First-principles data

We ran DFT-PBEsol on AlAuSr₂ [Amm2] and found that its volume is 30.5 Å³ per atom.
When C₁₈H₁₈N₂O [P2₁] is calculated with r2SCAN+rVV10, the volume is 8.9 Å³ per atom.
When Co₁₆Nb₆Si₇ G phase is calculated with DFT (r2SCAN), the volume is 12.0 Å³ per atom.
When RuNi₂V [I4̄m2] is calculated with DFT (r2SCAN), the volume is 11.9 Å³ per atom.